DFT results

When AlAsB2P2 (Imm2, no. 44) (under biaxial strain of +1% in the (100) plane) is calculated with DFT-PBEsol, the V/N is 15.1 Å^3/atom.

We ran DFT (r2SCAN) on Ba2N3W (P-1, no. 2) (temp. 300 K) and found that its lattice contribution to the thermal conductivity parallel to a is 2.3 W m⁻¹ K⁻¹, its lattice thermal conductivity along the b axis is 2.4 W m⁻¹ K⁻¹ and its lattice thermal conductivity along the c axis is 2.8 W m⁻¹ K⁻¹.

When Ti0.8Tb0.2O1.38N0.35/4H-SiC is calculated with r²SCAN with hybrid band edges (remark: a learned potential made the glass; 4f levels left out), the hole barrier from 4H-SiC into Ti0.8Tb0.2O1.38N0.35 is 1.135 eV.

We ran r²SCAN+rVV10 shifted to the HSE06 gap on Cs2Se3V (Cmcm, no. 63) and found that its computed absorption onset relative to the band gap is 0.12 eV, its E_onset (direct absorption, α = 10/μm) is 1.60 eV, its α_dir(589 nm) is 7.7 per μm and its ideal PCE at 0.5 μm absorber thickness (direct transitions only) is 29.2 %.

When AlBaZn (P-6m2, no. 187) is calculated with DFT (r2SCAN), the reflectivity (450 nm) is 40 %, the reflectivity (550 nm) is 44 %, the reflectivity (633 nm) is 61 % and the reflectivity (650 nm) is 63 %.

We ran DFT (LDA) on Ag8Al2P (C2/m, no. 12) (at the lattice parameters of Pd8Al2P) and found that its D(E) averaged from about 0.4 eV below to about 0.4 eV above EF is 0.300 states/eV per atom.

When C substituting for N adjacent to a N-site vacancy in sinoite (disilicon dinitride oxide) is calculated with hybrid DFT (HSE06) (remark: C_N–v_N can rearrange into a lower defect; v_N(+3) can rearrange into a lower defect; v_N can rearrange into a lower defect), the pairing energy ((C(N)–V(N)) (q = +3) formed from C(N) (q = 0) + V(N) (q = +3), positive if bound) is 0.24 eV.

We ran DFT (r2SCAN) on Sc substituting for Hf adjacent to Ti substituting for Hf in HfZrO4 (hafnium zirconate) (Pc, no. 7) (alloy with ordered site occupancy) (remark: the host may rearrange around Sc_Hf–Ti_Hf(+1); the host may rearrange around Sc_Hf–Ti_Hf(+2)) and found that its E(+2/+1) - E_VBM is -0.21 eV.

When AuFrTl2 (Cmcm, no. 63) is calculated with DFT (r2SCAN), the absorption cross section per unit volume of a small sphere in water from 400 to 700 nm is 17 μm²/μm³ and the absorption cross section per unit volume of a small sphere in water from 700 to 1350 nm is 9.8 μm²/μm³.

When Ta2Te (P4/nmm) is calculated with r²SCAN+rVV10, the V/N is 21.5 Å^3/atom.

When Ca3SbP (C2/m) is calculated with DFT (r2SCAN), the r2SCAN band gap before spin-orbit correction is 1.15 eV.

We ran DFT (r2SCAN) on CaGa2As2 (R-3m) (at 300 K) and found that its lattice contribution to the thermal conductivity parallel to a is 8.6 W m⁻¹ K⁻¹, its lattice thermal conductivity along the b axis is 8.6 W m⁻¹ K⁻¹ and its lattice thermal conductivity along the c axis is 7.1 W m⁻¹ K⁻¹.

We ran r²SCAN with HSE06 band edges on Bi on the Al site in rhombohedral AlBiO3 (R3c, no. 161) (remark: further charges may be stable) and found that its E(+2/0) - E_VBM is 2.36 eV and its E_CBM - E(+2/0) is 1.78 eV.

When Al2Ba2CaP4 (C2/m, no. 12) is calculated with r²SCAN+rVV10, the vibrational free energy at 50 K is 39 meV atom⁻¹, the vibrational free energy at 100 K is 35 meV atom⁻¹, the vibrational free energy at 200 K is 19 meV atom⁻¹, the vibrational free energy at 298 K is -7 meV atom⁻¹, the vibrational free energy at 600 K is -128 meV atom⁻¹ and the vibrational free energy at 1000 K is -348 meV atom⁻¹.

We ran r²SCAN+rVV10 on BaFSbSe2 (P-1, no. 2) and found that its per-axis rms displacement of Ba atoms from equilibrium at 0 K is 0.039 Å, its per-axis rms displacement of Sb atoms from equilibrium at 0 K is 0.043 Å, its per-axis rms displacement of Se atoms from equilibrium at 0 K is 0.050 Å and its per-axis rms displacement of F atoms from equilibrium at 0 K is 0.067 Å.

When C4MoTi3 (R-3m, no. 166) is calculated with DFT (r2SCAN), the V/N is 10.1 Å^3/atom.

We ran DFT (r2SCAN) on AsLi2OY (P4/mmm, no. 123) and found that its conduction-band effective mass parallel to the ab plane is 0.053 m₀ and its electron m* (∥ c) is 10 m₀.

We ran hybrid DFT (HSE06) on As2Ge5Te8 (C2/m, no. 12) and found that its computed Eg is 0.00 eV.

We ran hybrid DFT (HSE06) on AlMg2PaS6 (R3, no. 146) and found that its computed minimum vertical gap between the valence and conduction bands is 2.95 eV, its computed energy gap including spin-orbit interaction is 2.66 eV and its computed SOC-corrected minimum direct gap is 2.85 eV.

We ran HSE12s on AuCaH3 (R3m, no. 160) and found that its computed Eg is 0.98 eV.

We ran DFT (r2SCAN) on La3Ga2 (P4/mbm) and found that its L* value is 79, its CIELAB a* (+ red, − green) is 0.00, its color parameter b* is 1 and its CIELAB chroma is 1.

When C18H15ClN2 (P-1) is calculated with r²SCAN+rVV10, the per-atom electron population of the occupied C(2p) states is 2.8, the occupied C 2p band center relative to the valence band maximum is -4.83 eV, the per-atom electron population of the occupied H(1s) states is 0.7, the occupied H 1s band center relative to the valence band maximum is -5.47 eV, the per-atom electron population of the occupied N(2p) states is 3.5 and the occupied N 2p band center relative to the valence band maximum is -3.55 eV.

When FeMo2Se4 (P-1, no. 2) is calculated with hybrid DFT (HSE06), the computed Eg is 0.98 eV.

When MgMnIr2 (R-3m) is calculated with HSE12s, the D(E) averaged from about 0.4 eV below to about 0.4 eV above EF is 0.296 states/eV per atom and the maximum local spin moment is 4.286 μ_B.

When InNiScZn (F-43m, no. 216) is calculated with DFT (r2SCAN), the reflectivity (450 nm) is 44 %, the reflectivity (550 nm) is 42 %, the reflectivity (633 nm) is 49 % and the reflectivity (650 nm) is 52 %.

We ran r²SCAN shifted to the HSE06 gap on NaLiInF5 (C2/c) and found that its E_onset (direct absorption, α = 1/μm) is 7.57 eV, its computed absorption onset relative to the band gap is 0.31 eV, its E_onset (direct absorption, α = 10/μm) is 8.04 eV, its α_dir(589 nm) is 0.00 per μm and its ideal PCE at 0.5 μm absorber thickness (direct transitions only) is 0.0 %.

When HgLa4Te3 (Pm-3m, no. 221) is calculated with r²SCAN+rVV10, the density is 7.03 g/cm3, the formation energy with respect to competing phases is 2 meV atom⁻¹, the cohesive energy (E_coh) is 4.65 eV/atom and the DOS at the Fermi level is 0.65 per eV per atom.

We ran r²SCAN+rVV10 on AlGa3Sb4 (P-43m, no. 215) and found that its average linear thermal expansion coefficient at 100 K is 2.9 10⁻⁶/K, its average linear thermal expansion coefficient at 200 K is 5.3 10⁻⁶/K, its average linear thermal expansion coefficient at 300 K is 6.0 10⁻⁶/K, its average linear thermal expansion coefficient at 400 K is 6.3 10⁻⁶/K, its average linear thermal expansion coefficient at 500 K is 6.4 10⁻⁶/K and its average linear thermal expansion coefficient at 700 K is 6.5 10⁻⁶/K.

When monoclinic Ba2BiO6Ta is calculated with r²SCAN with the gap of HSE06, with independent particles, the maximum refractive index over all polarization directions at a wavelength of 450 nm is 2.35.

We ran HSE06 + spin-orbit coupling on InP3 (indium triphosphide) (R-3m, no. 166) and found that its undoped a-axis Seebeck coefficient at 300 K is 5 μV/K, its undoped a-axis Seebeck coefficient at 600 K is 14 μV/K, its undoped a-axis Seebeck coefficient at 900 K is 19 μV/K, its Seebeck coefficient along c at zero doping and T = 300 K is 8 μV/K, its Seebeck coefficient along c at zero doping and T = 600 K is 15 μV/K and its Seebeck coefficient along c at zero doping and T = 900 K is 20 μV/K.

We ran r²SCAN with HSE06 band edges on Se vacancy in Cu2AlBSe4 (I-4) and found that its emission linewidth at 300 K for electron capture by the 0 charge state is 0.27 eV.

When Cs3NpO4(OH)2·3H2O (C2/c) is calculated with DFT (r2SCAN), the zz component of the Np electric-field-gradient tensor in its principal axis system is -63.7 ×10²¹ V/m² and the asymmetry parameter of the electric field gradient at Np is 0.34.